| Crystal | Space group | Theory | Remark | Result |
|---|---|---|---|---|
| monoclinic CrPO₄F | C2/c, No. 15 | r²SCAN+U | - | mean spins with what they induce (Cr) 2 μB |
| orthorhombic CrMgTlF₆ | Ima2, No. 46 | r²SCAN+U | - | mean spins with what they induce (Cr) 3 μB |
| triclinic C₈H₁₈N₂O₁₂Se₂V₂ | P-1, No. 2 | r²SCAN+U+rVV10 | - | mean spins with what they induce (V) 1 μB |
| orthorhombic CrCs₂I₂Cl₂ | Cmce, No. 64 | r²SCAN+U+rVV10 | - | mean spins with what they induce (Cr) 4 μB |
| Gd(SO4)(OH) | P21/c | DFT-r2SCAN | - | mean spins with what they induce (Gd) 7 μB |
| orthorhombic VNbO₄ | Cmm2, No. 35 | r²SCAN+U | - | mean spins with what they induce (V) 2 μB |
| monoclinic CoLi₂GeO₄ | Pc, No. 7 | r²SCAN+U | - | mean spins with what they induce (Co) 3 μB |
| monoclinic Fe₂MnLa₂ | C2/m, No. 12 | DFT-r2SCAN | - | mean spins with what they induce (Mn) 3.42 μB; mean spins with what they induce (Fe) 2.08 μB |
| tetragonal Ru₄MgSr₁₀O₂₀ | I4/m, No. 87 | DFT-r2SCAN | With all its spins parallel, the crystal lies 35 meV per spin above this order in r2SCAN, which is far less than in the model. So its spins don't follow the model, and none of these values can be relied on | mean spins with what they induce (Ru) 2.21 μB |
| Cu(H2PO2)2 | P21/c | r²SCAN+rVV10 | - | mean spins with what they induce (Cu) 1 μB |
| trigonal RhAcSbO₆ | P-31c, No. 163 | DFT-r2SCAN | - | mean spins with what they induce (Rh) 1 μB |
| trigonal TcNaCsCl₆ | P-31c, No. 163 | r²SCAN+rVV10 | - | mean spins with what they induce (Tc) 3 μB |